DFT results

1. CaSnP2 (I-42d): PET-OMat-S (machine-learned potential) volume of the unit cell 434.7 Å³, number of atoms in the cell 16, volume per atom 27.17 Å³
2. NiSi2 (Cmce): vdW-DF2 volume of the unit cell (Z = 8) 343.9 Å³
3. PtPdSi2 (No. 26): DFT-LDA volume of the unit cell 116.4 Å³, number of atoms in the cell 8, volume per atom 14.56 Å³
4. ScGa3O3 (No. 12): r²SCAN volume of the unit cell 1194 Å³, number of formula units Z 12
5. spinel CdCr2S4 (No. 227): GGA-PBE volume of the unit cell 1093 Å³, number of atoms in the cell 56
6. Sn4S2Se5Te (No. 156): r2SCAN+rVV10 volume of the unit cell 314.9 Å³, number of formula units Z 1
7. YSi2 (No. 139): HSE volume of the unit cell (Z = 2) 130.4 Å³
8. Heusler MnPd2In: MACE-MPA-0 (machine-learned potential) volume of the unit cell 264.4 Å³, number of atoms in the cell 16